DFT results

[r2SCAN meta-GGA] rhombohedral Ni3Zn2SbO8 (R-3m): volume of the unit cell (hexagonal axes) = 447.3 Å³, number of formula units Z = 3, volume per atom = 10.65 Å³
[DFT (PBEsol)] orthorhombic Sr4V2O21Se6 (Fdd2): cell volume = 3920 Å³, number of formula units Z = 8, volume per atom = 14.85 Å³
[r2SCAN meta-GGA] tetragonal BaAg2GaGe (barium silver gallium germanide) (I-4m2): volume of the unit cell = 238.8 Å³, number of formula units Z = 2
[r2SCAN meta-GGA] orthorhombic intermetallic RuInGa2 (Pmn21): conventional cell volume = 307.0 Å³, number of atoms in the cell = 16